{"formula": "Bi2SrB4O10", "sg": "P-1", "xc": "r²SCAN", "calculated least direct gap slope with log volume [eV]": -0.09, "hydrostatic bulk modulus [GPa]": 52.3}